[r2SCAN] Fe5Co3 (C2/m): states at the Fermi level = 0.35 per eV per atom
[r2SCAN] BaIn2Ga2 (I4/mmm): states at the Fermi level = 0.19 per eV per atom
[r2SCAN] MgCo6As4 (P-6m2): states at the Fermi level = 0.31 per eV per atom
[r2SCAN] Sc2Zn3Ge (Pmm2): states at the Fermi level = 0.58 per eV per atom
[r2SCAN] Zr2Pd2Ag (P4/mbm): states at the Fermi level = 0.77 per eV per atom
[r2SCAN] Mg2PdPt5 (Pbam): states at the Fermi level = 1.03 per eV per atom
[r2SCAN] Sr3Si5 (Cmcm): states at the Fermi level = 0.39 per eV per atom
[r2SCAN] Nb5Ge3C (P63/mcm): states at the Fermi level = 0.38 per eV per atom
[r2SCAN] PuIr2 (Fd-3m): states at the Fermi level = 1.21 per eV per atom
[r2SCAN] Mn3Bi2Se2 (C2/m): states at the Fermi level = 0.30 per eV per atom
[r²SCAN+rVV10] CsTlAgCl4 (Cmcm): states at the Fermi level = 0.38 per eV per atom
[r2SCAN] Mn2NiCuN (P4/mmm): states at the Fermi level = 0.35 per eV per atom